DFT results

Compound & Space group & Case & Functional & Remark & Result \\
\hline
O-terminated diamond(111) with a TaMoN overlayer & - & - & DFT-r2SCAN & - & energy per unit interface area -6.99 J/m² \\
brackebuschite (Pb2MnV2O9H) & - & - & r²SCAN+U & - & net magnetic moment μ 0.3 μB/atom \\
(110) elpasolite FeNaK2F6 surface & - & - & DFT-r2SCAN & - & E_vac − E_VBM 6.6 eV \\
orthorhombic PtSi(011) grown on hexagonal BaNiO3(10-10) & - & - & r²SCAN+rVV10 & this method failed a lab check: work of separation & interfacial work of separation 2.29 J/m² \\
C6H18Cl4MnN2 & P21/c & - & r²SCAN+rVV10 & - & electron mass parallel to the c-axis 13 m₀; electron effective mass along [010] 13 m₀ \\
CdAg2GeTe4 & I-4 & - & DFT-r2SCAN & - & K0 43 GPa \\
hexagonal Mn3Ge & - & at 600 K & DFT-r2SCAN & metallic, and in good metals electrons carry most of the heat; the lattice part leaves out scattering by electrons, so may be too high & phonon thermal conductivity along the a axis 4.8 W/m·K; lattice thermal conductivity along the b axis 4.8 W/m·K; c-axis lattice thermal conductivity 5.0 W/m·K \\
CsNa3U4Mo2O20 & P-1 & - & r²SCAN shifted to the HSE06 gap + spin-orbit coupling & - & absorption threshold for vertical transitions at α = 1 μm⁻¹ 3.29 eV; theoretical E_onset − Eg 0.06 eV; absorption threshold for vertical transitions at α = 10 μm⁻¹ 3.80 eV; direct absorption coefficient at 589 nm 0.00 per μm; η_max of an ideal 0.5 μm thick solar cell (direct transitions only) 2.1 % \\
bilayer of Ti2SbTe2 & - & - & r²SCAN+rVV10 & - & kn 55.5 GPa/nm; shear stiffness Ks 20.0 GPa/nm; interlayer gap between outermost atomic planes 3.22 Å \\
ZnCaBa & P4/mmm & - & r²SCAN+SOC & - & theoretical energy gap 0.0 eV \\
CsAgPdBr6 & P312 & - & r²SCAN+rVV10 & - & in-plane (ab) electron effective mass 4.5 m₀; electron mass parallel to the c-axis 6.4 m₀ \\
ordered LaSb0.8P0.2 & I4/mmm & - & r²SCAN+rVV10 & - & K0 60 GPa \\
Pd2ZrO6 & P-31m & - & SevenNet-l3i5 (machine-learned potential) & - & lowest zone-center optical phonon frequency (negative if imaginary) 152.3 cm⁻¹ \\
Ag2BaSiSeS3 & Cm & - & DFT-r2SCAN & - & nearest-neighbour Si–S distance 2.13 Å; nearest-neighbour Si–Se distance 2.28 Å; nearest-neighbour Ag–S distance 2.57 Å; nearest-neighbour Ba–S distance 3.27 Å \\
Ge3As2Te6 & R3m & - & r²SCAN+rVV10 & - & volume per atom 28 Å3/atom \\
RbZn2(BO3)Br2 & R32 & - & DFT-r2SCAN & - & stiffness matrix element C11 87.4 GPa; stiffness matrix element C12 36.1 GPa; stiffness matrix element C13 21.1 GPa; stiffness matrix element C33 32.5 GPa; stiffness matrix element C44 6.3 GPa; stiffness matrix element C14 3.5 GPa \\
In4Al2ZnMgSr4 & P1 & - & PET-OMat-S (machine-learned potential) & - & K0 34 GPa \\
NaAg3Cl3Br & P4/mmm & - & PET-MAD-S 1.6 (machine-learned potential) & - & volume per atom 22 Å3/atom \\
Cu3HgPd2 & P4/mmm & - & PET-OMAD-S (machine-learned potential) & - & volume per atom 14 Å3/atom \\
Mo4Ir & I4/m & - & DFT-PBEsol & - & lowest zone-center optical phonon frequency (negative if imaginary) 103.9 cm⁻¹ \\
InY4C2S & P-6m2 & - & DFT-r2SCAN & - & K0 87 GPa \\
MnPtCl6 & C2 & - & r²SCAN+U+rVV10 & - & G-modulus 10.0 GPa; E 25.5 GPa; Poisson's ratio σ 0.28; mass density 4.03 g/cm3; bulk modulus −V(∂P/∂V) 17.9 GPa; universal anisotropic index 1.7 \\
CoZnMg30O32 & P4/mmm & - & r²SCAN+U & - & nearest-neighbour Mg–O distance 2.08 Å; nearest-neighbour Co–O distance 2.13 Å; nearest-neighbour Zn–O distance 2.13 Å \\
cubic NdHg(110) grown on cubic Au(100), fit 4 & - & - & r²SCAN+rVV10 & - & interfacial work of separation 2.63 J/m²; closest atomic contact across the interface 2.80 Å; contact potential difference Φ(NdHg) − Φ(Au) -1.66 eV \\